ordered Hf₀.₅Zr₀.₅B₂ (P6/mmm); HISS; D(E) averaged from about 0.2 eV below to about 0.2 eV above E_F 0.088 states/eV per atom
Be₃P₂ (P4₂/nmc); r2SCAN meta-GGA; Be root mean square displacement (1D RMSD) at 0 K 0.071 angstrom; P root mean square displacement (1D RMSD) at 0 K 0.048 angstrom